First-principles data

## Ca3Ga4Ge4 (C2/m)
r2SCAN meta-GGA results
mean interband ε2 from 800 to 2500 nm: 19

## GaZr₂Te₄ (P2/m)
r2SCAN+rVV10 results
mean interband ε2 from 800 to 2500 nm: 9.8

## AgNiS₄ (P2/c)
r2SCAN meta-GGA results
mean interband ε2 from 800 to 2500 nm: 7.4

## NiSiAsO (P4/nmm)
r2SCAN meta-GGA results
mean interband ε2 from 800 to 2500 nm: 16

## CoTaTe₅ (Cmcm)
r2SCAN+rVV10 results
mean interband ε2 from 800 to 2500 nm: 20

## La₃Rh₂Ir₇ (R3̄m)
r2SCAN meta-GGA results
mean interband ε2 from 800 to 2500 nm: 54

## Ag₈As (I4/mmm)
r2SCAN meta-GGA results
mean interband ε2 from 800 to 2500 nm: 55

## FeRh4Ir4 (I4/mmm)
r2SCAN meta-GGA results
mean interband ε2 from 800 to 2500 nm: 113

## IrAl₂ (Pnma)
r2SCAN meta-GGA results
mean interband ε2 from 800 to 2500 nm: 11

## In₄SbTe₃ (I4/mmm)
r2SCAN+rVV10 results
mean interband ε2 from 800 to 2500 nm: 6.5

## CoNi₆Cu₂ (P6̄m2)
r2SCAN meta-GGA results
mean interband ε2 from 800 to 2500 nm: 40

## MnNi₃ (Pmmn)
r2SCAN meta-GGA results
mean interband ε2 from 800 to 2500 nm: 35